DFT results

r2SCAN meta-GGA run on Au2CuF8 (P2_1/c, no. 14) finished: net magnetic moment = 0.09 μB per atom
r2SCAN meta-GGA run on Mg2PtAu4 (I4/mmm) finished: interband ε2 (0.5 eV) = 52, interband ε2 (0.75 eV) = 43, interband ε2 (1 eV) = 51, interband ε2 (1.25 eV) = 45, interband ε2 (1.5 eV) = 41, interband ε2 (2 eV) = 19
r2SCAN meta-GGA run on Co7Au (Fm-3m) finished: density of states within about 0.2 eV of the Fermi level = 0.984 states/eV per atom, spin polarisation near the Fermi level = -73.42 %, largest spin moment on one atom = 1.952 μB
r2SCAN meta-GGA run on Ga3PdCe (Cmcm, no. 63) finished: resistivity times mean free path along worst axis = 27.9 ×10⁻¹⁶ Ω m²
r²SCAN+U run on V2PdNiO8 (P-3m1, no. 164) finished: electrons per atom (filled shells, Ni 3d) = 8.2, band centre from the valence band top (filled shells, Ni 3d) = -2.49 eV, electrons per atom (filled shells, Pd 4d) = 7.7, band centre from the valence band top (filled shells, Pd 4d) = -4.03 eV, electrons per atom (filled shells, V 3d) = 2.9, band centre from the valence band top (filled shells, V 3d) = -3.29 eV
DFT-LDA run on Rh6HfSi4 (P-6m2, no. 187), Ir_Rh (5-fold site), substituted fraction x = 1/18 finished: density of states within about 0.4 eV of the Fermi level = 0.410 states/eV per atom
r²SCAN0 run on spinel cadmium chromium sulfide (Fd-3m, no. 227) finished: formation energy = -1.15 eV per atom
r2SCAN meta-GGA run on ZnCaSi (Pnma, no. 62) finished: states at the Fermi level = 0.13 per eV per atom
r²SCAN's bands fitted to HSE06's (with spin-orbit coupling) run on Sn2CuIr2Zr2Li (R3m, no. 160), temperature: 600, bands: hse06, carriers: holes, doping: 19 finished: band gap of the bands used, in HSE06 with spin-orbit coupling = 1.02 eV
r2SCAN meta-GGA run on In7GeIrO8 (F-43m) finished: mean phonon frequency (In) = 144 cm-1, mean phonon frequency (Ge) = 285 cm-1, mean phonon frequency (Ir) = 166 cm-1, mean phonon frequency (O) = 407 cm-1
r2SCAN meta-GGA run on SrCa2PN (P4/mmm) finished: energy above hull = 57 meV/atom, cohesive energy = 3.95 eV/atom, density = 3.15 g/cm³
r²SCAN+rVV10 run on Na5P3O10·6H2O (P-1, no. 2) finished: energy above hull = 13 meV/atom, cohesive energy = 4.26 eV/atom, density = 2.16 g/cm³ [measured: density = 2.1 g/cm³ (triclinic, single crystal)]